| crystal | symmetry | theory | birefringence magnitude | index of refraction |
|---|---|---|---|---|
| LiVO3 | P2_1, No. 4 | r2SCAN, of the electrons alone, at long wavelengths | 0.137 | 1.762 |
| Li5ReN4 | Pmmn, No. 59 | r2SCANh, of the electrons alone, at long wavelengths | 0.113 | 2.000 |
| CsCu3O2 | P-3m1, No. 164 | r2SCAN, of the electrons alone, at long wavelengths | 0.557 | 2.121 |